Calculated properties

## ordered Zr₄.₅Ti₀.₅In (Pmmm, #47)
PBEsol results
E_f: -0.1 eV per atom

## GaSbSSe₂ (P3m1, #156)
LDA results
E_f: -0.4 eV per atom

## bcc Bi
r2SCAN+rVV10 results
E_f: 0.2 eV per atom

## Mg₃ZnNi₂In₃ (P6̄2m, #189)
MACE-MPA-0 (machine-learned potential) results
E_f: -0.1 eV per atom

## La₃BiO₇ (Cmcm, #63)
r²SCAN results
E_f: -2.9 eV per atom

## Sr₃Th₂ZrP₆ (C2/m, #12)
r2SCAN+rVV10 results
E_f: -1.5 eV per atom

## PbSn₃Te₄ (Cmmm, #65)
PBEsol results
E_f: -0.3 eV per atom

## Pd₈Zn₂Se (P4/mmm, #123)
r²SCAN results
E_f: -0.3 eV per atom